1. Li$_{2}$PdRhF$_{8}$ (Cmmm): r2SCAN net magnetic moment 0.08 μB/atom
2. L10 VIr (P4/mmm): r2SCAN net magnetic moment 0.00 μB/atom
3. In2GaCrBr6 (R-3): r2SCAN+U+rVV10 net magnetic moment 0.00 μB/atom
4. MnPt$_{6}$Al (P4/mmm): r2SCAN net magnetic moment 0.58 μB/atom
5. CrF2 (P21/c): r2SCAN+U net magnetic moment 1.33 μB/atom
6. In$_{8}$Al$_{16}$O$_{35}$(CO) (P1): r2SCAN net magnetic moment 0.00 μB/atom
7. Ba$_{2}$CdTe$_{4}$ (Pc): r2SCAN+rVV10 net magnetic moment 0.00 μB/atom
8. CrCu$_{3}$ (Pm$\bar{3}$m): rMGGAC (remark: not the ground state) net magnetic moment 1.11 μB/atom
9. LiCa4B3N6 (Im-3m): r2SCAN net magnetic moment 0.00 μB/atom
10. CrWCl4F2 (P-1): MVS net magnetic moment 0.17 μB/atom
11. CoFe$_{2}$TcO$_{6}$ (R3): r2SCAN+U net magnetic moment 0.40 μB/atom
12. HgCdPo$_{2}$ (Pnma): HSE06+D3 net magnetic moment 0.00 μB/atom
13. CoTi$_{2}$Se$_{4}$ (C2/m): PBEsol net magnetic moment 0.00 μB/atom
14. Sr2AgCd (Amm2): r2SCAN net magnetic moment 0.00 μB/atom
15. BaSr$_{4}$InAl$_{5}$ (P$\bar{6}$m2): r2SCAN net magnetic moment 0.03 μB/atom
16. NbRhCo$_{4}$ (F$\bar{4}$3m): PBEsol+SOC net magnetic moment 0.97 μB/atom
17. CrMn2Ru (Fm-3m): r2SCAN net magnetic moment 1.02 μB/atom
18. (100) K$_{2}$CuVSe$_{4}$ surface (Fddd), 6.9 Å slab: HISS (remark: doubtful: the run may have ended in a false, metastable or unconverged electronic or spin state) net magnetic moment 0.10 μB/atom
19. InVF$_{3}$ (C2/m): r2SCAN+U+rVV10 net magnetic moment 0.00 μB/atom
20. TiFeNi$_{2}$ (I4/mmm), in the TiFePt$_{2}$ lattice: r2SCAN (remark: doubtful) net magnetic moment 0.69 μB/atom
21. Ba3CdZnSc2As2O5 (I-4m2): r2SCAN net magnetic moment 0.00 μB/atom
22. NiPdF$_{4}$ (P$\bar{1}$): r2SCAN+U net magnetic moment 0.00 μB/atom
23. BaNi$_{6}$As$_{2}$ (P4/mmm): r2SCAN net magnetic moment 0.22 μB/atom
24. Sc$_{2}$V$_{4}$O$_{9}$ (C2/c): r2SCAN+U net magnetic moment 0.00 μB/atom